| compound | space group | case | functional | K_0 [GPa] |
|---|---|---|---|---|
| hafnium titanium aluminum nitride HfTi2AlN | Cmcm, no. 63 | - | r²SCAN | 155 |
| Ta4GeC2 | Cmcm, no. 63 | - | r²SCAN | 256 |
| stannite Cu2HgSiTe4 | I-42m, no. 121 | - | r2SCAN+rVV10 | 57 |
| orthorhombic CaVO3 | Pnma | - | r2SCAN+U | 185 |
| La3Rh9GeB2 | P-3m1 | - | r²SCAN | 160 |
| antiperovskite Sr3SbN | - | - | r²SCAN | 50 |
| CaIr2BP | I4mm | - | PET-OMat-S (machine-learned potential) | 79 |
| CsH5I2O6F4 | P21/c, no. 14 | - | r²SCAN | 19 |
| CaAsO3 | R-3, no. 148 | - | GGA-PBEsol | 155 |
| uranium vanadium oxide UVO5 | Pbcm, no. 57 | - | r2SCAN+U | 163 |
| Sc4LiCu2Zn | R-3m | - | GGA-PBEsol | 76 |
| Nb3WTi2C6 | C2/m | - | SevenNet-0 (machine-learned potential) | 283 |
| NiAu3O6 | C2/c | - | r2SCAN+U | 55 |
| hafnium molybdenum nitride HfMo3N2 | P4mm, no. 99 | - | GGA-PBEsol | 295 |
| Hg8S6SeTe | R3m, no. 160 | - | GGA-PBEsol | 56 |
| Sc2FeCo3 | R-3m | - | r²SCAN | 138 |
| ordered NiGe0.5Si0.5 | Pmc21, no. 26 | - | r²SCAN | 164 |
| tantalum gallium carbide Ta2GaC | R3m, no. 160 | - | r²SCAN | 212 |
| manganese cobalt phosphide MnCo3P4 | Pm, no. 6 | - | r²SCAN | 193 |
| TaMoIrRh | Pmmm | on the lattice of WMoIrRh | r²SCAN | 334 |
| barium copper chromium telluride BaCuCrTe3 | P21/m, no. 11 | - | r2SCAN+rVV10 | 42 |
| intermetallic Y4PdSn3 | Pmm2, no. 25 | - | r²SCAN | 72 |
| intermetallic Y5Pd2Zn | I4/mcm, no. 140 | - | r²SCAN | 62 |
| intermetallic Pt2CuAl | I4/mmm, no. 139 | - | r²SCAN | 217 |
| bismuth indium selenide Bi3InSe6 | R3m, no. 160 | - | r2SCAN+rVV10 | 34 |
| C2H4N12 | P21/c, no. 14 | - | r2SCAN+rVV10 | 15 |
| intermetallic NbAu | Pmma, no. 51 | - | PET-OMat-S (machine-learned potential) | 172 |
| platinum sulfide Pt5S4 | P21/c, no. 14 | - | r2SCAN+rVV10 | 173 |
| CuInSiSe4 | I-4, no. 82 | - | GGA-PBEsol | 38 |
| lanthanum yttrium sulfide La2Y2S3 | C2/m, no. 12 | - | r2SCAN+rVV10 | 72 |
| V2WSi | P42/mmc | - | r²SCAN | 239 |
| barium platinum vanadium oxide BaPtV2O8 | P-3, no. 147 | - | r²SCAN | 42 |